Simulation summary

| Compound | Space group | Case | Method | Remark | Result |
|---|---|---|---|---|---|
| cesium silver cadmium fluoride (CsAg2CdF5) | Immm | - | HSE06+BSE | - | binding energy E_b of the lowest-energy direct exciton 1.042 eV |
| Ni4Cu9Al11 intermetallic | Cmmm | - | r2SCAN | - | ⟨q_Bader⟩(Ni) -2.27 e; ⟨q_Bader⟩(Cu) -0.91 e; ⟨q_Bader⟩(Al) 1.57 e |
| magnesium nickel palladium arsenide (Mg2NiPdAs2) | Ibam | - | r2SCAN | - | ⟨q_Bader⟩(Mg) 1.62 e; ⟨q_Bader⟩(Ni) -0.15 e; ⟨q_Bader⟩(Pd) -0.71 e; ⟨q_Bader⟩(As) -1.19 e |
| CaAgZnGe2 | I-4m2 | - | r2SCAN | - | shortest Ge–Ge distance 2.44 Å; NN Ag–Ge separation 2.61 Å; NN Zn–Ge separation 2.61 Å; NN Ca–Ge separation 3.25 Å |
| magnesium manganese phosphide (MgMn5P3) | Cmcm | - | r2SCAN | - | net spin moment 0.00 μB per atom |
| tetragonal TaTe4(100) on top of cubic GaAs(110) | - | - | r²SCAN+rVV10 with HSE06 band edges | this method failed a lab check: a barrier's change between two metals on one substrate | n-SBH 0.67 eV; p-SBH 0.63 eV |
| orthorhombic perovskite YScO3(001) covered by α-SrTa2O6(100) | - | - | r²SCAN+rVV10 | - | interfacial work of separation 2.67 J m-2; shortest interatomic distance across the interface 2.05 Å; interfacial dipole energy 0.63 eV |
| Pm-3m YMg(110) on Im-3m W(100), fit 4 | - | - | r²SCAN+rVV10 | - | interfacial work of separation 4.05 J m-2; shortest interatomic distance across the interface 2.86 Å; contact potential across the interface -0.636 eV |
| amorphous Ta2O5–HfO2–Al2O3 (45.7 mol% Ta2O5, 45 mol% HfO2, 9.3 mol% Al2O3) | - | - | r²SCAN+rVV10 | a learned potential made the glass | mass density ρ_m 7.762 g/cm3; Young's modulus 110.913 GPa; mean cationic coordination number ⟨CN⟩ 5.753; mean bond length ⟨d⟩ 2.001 Å; formation energy -3.219 eV atom⁻¹ |
| Sr5V3O12Br | P6_3/m | - | r²SCAN shifted to the HSE06 gap | - | photon energy at which the direct absorption coefficient reaches 1 μm⁻¹ 5.34 eV; calculated absorption edge offset above E_g 0.07 eV; photon energy at which the direct absorption coefficient reaches 10 μm⁻¹ 5.45 eV; direct optical absorption coefficient α at λ = 589 nm 0.00 per μm; ideal solar cell efficiency for a 0.5 μm thick absorber with direct absorption only 0.0 % |
| Zr6Rh5Pd | Immm | - | r2SCAN | - | ⟨q_Bader⟩(Zr) 1.57 e; ⟨q_Bader⟩(Rh) -1.60 e; ⟨q_Bader⟩(Pd) -1.45 e |
| I-42d AgAlSe2(103) on I-42d AgInS2(103), fit 4 | - | - | r²SCAN+rVV10 with dielectric-dependent hybrid r²SCAN band edges | not checked against measurements | VBO (AgAlSe2 relative to AgInS2) 0.00 eV; CBO (AgAlSe2 relative to AgInS2) 1.02 eV |
| HfPb2 intermetallic | P4/nmm | - | r2SCAN | without LO-TO splitting | ω_max(Γ) 131 cm⁻¹ |
| MnZn13 | C2/m | - | r2SCAN | - | Mn 3d partial density of states at the Fermi level per eV per Mn atom 0.47; Zn 3d partial density of states at the Fermi level per eV per Zn atom 0.005 |
| NaBrO2·3H2O | P-1 | - | r²SCAN+rVV10 | - | B_0 22 GPa |
| V2Al3 | P4/m | - | r2SCAN | - | CIELAB lightness 75; color coordinate a* 2; colour coordinate b* 3; chroma in the CIE L*a*b* colour space 3 |
| TiPt8 intermetallic | - | film with its surfaces parallel to the (100) planes, thickness ~8 Å, Pd replacing the outermost Pt atoms | HSE06 | - | work function 4.65 eV |
| Sr2ZrAlO6 | Fm-3m | - | MACE-MPA-0 (machine-learned potential) | - | volume per atom 12.9 Å3/atom |
| Nb2VGa2 intermetallic | P4/mbm | - | r2SCAN | - | V quadrupolar coupling magnitude 1.64 MHz; V NQR frequency ν_NQR (highest line) 0.351 MHz; principal EFG component V_zz at the Ga site -1.87 ×10²¹ V/m²; electric field gradient asymmetry η at the gallium nucleus 0.52; Ga quadrupolar coupling magnitude 7.73 MHz; Ga NQR frequency ν_NQR (highest line) 4.04 MHz |
| SrSiF6 | R-3m | holes in the valence band | HSE06 + spin-orbit coupling | - | Seebeck coefficient at 300 K and a carrier concentration of 1e+18 cm⁻³ 643 uV/K; Seebeck coefficient at 300 K and a carrier concentration of 1e+19 cm⁻³ 445 uV/K; Seebeck coefficient at 300 K and a carrier concentration of 1e+20 cm⁻³ 251 uV/K; Seebeck coefficient at 300 K and a carrier concentration of 1e+21 cm⁻³ 91 uV/K |
| a-Sm0.9Nb0.1O1.6/GaN interface | - | - | r2SCAN | a learned potential made the glass | density ρ of the insulating film 6.79 g/cm3; high-frequency dielectric constant of the insulator 4.02 |
| CsOH·2H2O | Pca21 | (100) surface, ending in OH over H and OH | r2SCAN | - | outward displacement of the outermost O atoms relative to the slab centre -0.35 Å; outward displacement of the outermost H atoms relative to the slab centre -0.32 Å |
| RuO2 | C2/m | (001) surface, 10.8 Å film | TM | - | DOS near E_F (about ±0.2 eV) 0.589 states/eV per atom |
| Ti2CN | P3m1 | - | PBEsol | - | enthalpy of formation -1.22 eV atom⁻¹ |
| CsH3P2O6 | P-1 | - | r²SCAN shifted to the HSE06 gap | - | photon energy at which the direct absorption coefficient reaches 1 μm⁻¹ 7.37 eV; calculated absorption edge offset above E_g 0.10 eV; photon energy at which the direct absorption coefficient reaches 10 μm⁻¹ 7.55 eV; direct optical absorption coefficient α at λ = 589 nm 0.00 per μm; ideal solar cell efficiency for a 0.5 μm thick absorber with direct absorption only 0.0 % |
| indium gallium arsenide (In2GaAs3) | I-4m2 | neutral vacancy on the As sublattice (VAs), Wyckoff 2c, x = 0, y = 0.5, z = 0.25, arsenic-rich | r²SCAN+rVV10 | - | unrelaxed E_form 2.76 eV |
| rutile TiO2 | - | C diffusing interstitially, q=+4 | r2SCAN | this method missed its lab check | [0 0 1] migration barrier 0.85 eV |
| lanthanum bismuth oxide (La4Bi2O9) | P1 | - | r2SCAN | - | conduction-band Fröhlich electron–phonon coupling constant 3.87; binding energy of the electron polaron 225 meV; polaron-renormalized electron effective mass 4.3 m_0; hole–LO-phonon Fröhlich coupling α_h 7.09; mean polar LO phonon energy 55 meV |
| lanthanum silver tin selenide (La3AgSnSe7) | P6_3 | Sn-119 Moessbauer spectrometry | r²SCAN+rVV10 | - | Sn isomer shift relative to CaSnO3 or SnO2 1.61 mm/s; nuclear quadrupole splitting of Sn 0.24 mm/s; principal EFG component V_zz at the Sn site -2.91 ×10²¹ V/m²; electric field gradient asymmetry η at the tin nucleus 0.00 |
| Ga2AlPAs2 | Imm2 | -2% (010) biaxial strain | PBEsol | - | longest P–neighbour distance in the first coordination sphere 2.374 Å; out-of-plane strain ε_⊥ for the (010) orientation 1.273 % |
| ScAlCO | P6_3mc | temperature: 300, bands: hse06, carriers: electrons, doping: 19 | phonons at Γ and the response to a field (r²SCAN) | - | ε_s (AMSET input) 19.1; effective polar phonon energy 77 meV |
| francium silver fluoride (FrAgF5) | C2/m | -1% (010) biaxial strain | PBEsol | - | DOS near E_F (about ±0.2 eV) 0.074 states/eV per atom; strain-induced change in total energy 0.417 meV/atom; average of the two in-plane principal stresses (tension taken as positive) -0.371 GPa |